Calculated properties

According to r²SCANh, CdSiP₂ (cadmium silicon phosphide) in #122 (remark: the highest polar mode's) has a TO phonon frequency at Γ of 486 cm^-1.
According to HSE06, rocksalt lead telluride (remark: too near zero to be told from an imaginary frequency) has a TO phonon frequency at Γ of 14.1 cm^-1. Experimentally, it has a zone-centre TO phonon of 32 cm⁻¹.
According to revPBE, brucite Mg(OH)2 in P-3m1 (remark: the highest polar mode's) has a TO phonon frequency at Γ of 3793 cm^-1.
At the optB86b-vdW level, GaP (gallium phosphide) shows a TO phonon frequency at Γ of 350 cm^-1. When it is measured, the zone-centre TO phonon is 45.33 meV (zincblende, 4 K).